[r2SCAN] hexagonal BaPd2Ga [P63/mmc, #194]: electrons per atom (filled shells, Ga 4p) = 2.4, band centre from the Fermi level (filled shells, Ga 4p) = -2.71 eV
[r2SCAN+rVV10] amorphous As35Ge15Se50 (remark: a learned potential made the glass): mean Born charge (As) = 0.83 e, mean Born charge (Ge) = 2.35 e, mean Born charge (Se) = -1.30 e
[r2SCAN] Rb3Ca2VMo2O12 [C2]: formation energy = -2.60 eV/atom
[r2SCAN] cubic Fe2CoNi [Fm-3m, #225]: volume = 11.5 Å³/atom
[r2SCAN+rVV10 shifted to the HSE06 gap] triclinic PbMgGe2Cl8 [P-1, #2]: refractive index at long wavelengths = 1.98, electronic permittivity = 3.92, refractive index at 589 nm = 2.04, birefringence at long wavelengths = 0.073, birefringence at 589 nm = 0.080, Abbe number = 22
[r2SCAN] orthorhombic NbFeNiRu [Pmmm, #47]: field gradient Vzz (Ni) = 2.16 ×10²¹ V/m², field gradient's asymmetry (Ni) = 0.10, quadrupole coupling size (Ni) = 8.48 MHz, highest NQR line (Ni) = 4.24 MHz, field gradient Vzz (Ru) = -6.11 ×10²¹ V/m², field gradient's asymmetry (Ru) = 0.17
[r2SCAN] orthorhombic InGa5 [Immm, #71]: field gradient Vzz (In) = -7.50 ×10²¹ V/m², field gradient's asymmetry (In) = 0.26, quadrupole coupling size (In) = 140 MHz, highest NQR line (In) = 23.2 MHz
[r2SCAN+rVV10] Al2GeTe [I-42d], (101) surface (remark: may be polar): surface energy = 0.90 J/m2